Computed values

Ca2SiGe3O10 (space group P-1); MACE-MPA-0+D3(BJ) (machine-learned potential); conventional cell volume 178.4 Å³; number of formula units Z 1
AgCu2AsSe4 (space group Fmm2); MACE-MPA-0 (machine-learned potential); cell volume V 753.8 Å³; number of formula units Z 4; volume per atom 23.55 Å³
Hf2ZrGeO8 (space group Pmm2); r²SCAN; unit cell volume 131.1 Å³; number of atoms in the cell 12
Li2MgCl2Br2 (space group Cmmm); PBEsol; unit cell volume (Z = 2) 292.1 Å³; volume per atom 20.87 Å³
Ba3SnTi2O9 (space group P4/mmm); r²SCAN; cell volume V (Z = 1) 198.6 Å³
AgSn2SeS3 (space group R-3m); r²SCAN+rVV10; unit-cell volume (hexagonal axes) 999.2 Å³; number of atoms in the cell 42
IrSn2 (space group Fm-3m); LAK; conventional cell volume 268.1 Å³; number of atoms in the cell 12; volume per atom 22.34 Å³
Al4N2PAs (space group I-4); r²SCANh; unit-cell volume (16 atoms) 239.3 Å³